When La3Mg5 in Cmmm is calculated with r2SCAN meta-GGA, the La 5d projected DOS at the Fermi level (states/eV per La atom) is 1.47 and the La 4f projected DOS at the Fermi level (states/eV per La atom) is 0.12.
We ran SevenNet-l3i5 (machine-learned potential) on Pd6In3Ti2Ga in Cmmm and found that its lowest optical phonon frequency at Γ (imaginary shown as negative) is -25.84 cm^-1.
We ran r2SCAN+rVV10 on a PtTeS/WTeSe heterobilayer (remark: unreliable, as it has next to no gap) and found that its Eb is 16.80 meV Å⁻², its interlayer distance d is 3.333 Å and its interface dipole energy is 0.264 eV.
We ran r2SCAN+rVV10 on tetragonal LaOBr(001) on a cubic InP(100) substrate and found that its work of separation per unit area is 0.469 J m⁻², its d_min (film–substrate) is 3.01 Å and its interface dipole potential is -0.0422 eV.
When CuU2Si2O10(OH)2·6H2O in P-1 is calculated with r2SCAN meta-GGA, the Cu spin moment magnitude (with SOC) is 0.73 μ_B and the net spin magnetisation including spin-orbit coupling is 1.00 μB per formula unit.
We ran rev-vdW-DF2 on the (110) surface of TaWCr2 in Fm-3m (6.4 Å film) and found that its theoretical band gap is 0.00 eV.
When interstitial Br (Br_i) in amorphous SiO2 is calculated with HSE06 hybrid DFT (remark: this method missed its lab check; a learned potential made the glass; HSE06 spreads holes too much in silica; often inside a band), the trap level σ over sites (vertical transition 0 → +1, energies from Ev) is 0.08 eV.
We ran HSE06 hybrid DFT on a Zn–Zr defect pair (ZnIn–ZrIn) in c-indium oxide and found that its pair binding energy ((Zn_In-Zr_In) (q = +1) from Zn_In (q = 0) + Zr_In (q = +1), positive means attraction) is 0.18 eV and its pair binding energy ((Zn_In-Zr_In) (q = 0) from Zn_In (q = -1) + Zr_In (q = +1), positive means attraction) is 0.48 eV.
When Hf3Ni3PdAs4 in Pm is calculated with r2SCAN meta-GGA, the Hf 5d projected DOS at the Fermi level (states/eV per Hf atom) is 0.13, the Ni 3d projected DOS at the Fermi level (states/eV per Ni atom) is 0.11, the Pd 4d projected DOS at the Fermi level (states/eV per Pd atom) is 0.055, the As 4s projected DOS at the Fermi level (states/eV per As atom) is 0.004 and the As 4p projected DOS at the Fermi level (states/eV per As atom) is 0.050.
When wolframite-type nickel tungstate (at 600 kelvin) is calculated with r2SCAN+U, the cubic force at classical thermal amplitudes (% of harmonic) is 20, the percentage contribution of four-phonon processes to the scattering of heat-carrying phonons is 7 and the Wigner coherence term as a percentage of total κL is 11.
We ran r2SCAN meta-GGA on HfP (hafnium phosphide) in R3m (remark: metallic, and in good metals electrons carry most of the heat) and found that its ratio of bulk modulus to shear modulus is 1.67, its longitudinal speed of sound is 5.29 km/s, its shear sound velocity is 3.05 km/s, its average sound velocity is 3.39 km/s, its characteristic Debye temperature Θ is 385 K and its κph,min is 0.92 W/mK.
We ran r2SCAN meta-GGA on Ti2Fe2RhSn in P-3m1 (remark: the magnetic order is undecided) and found that its net spin moment is 0.00 μB per atom.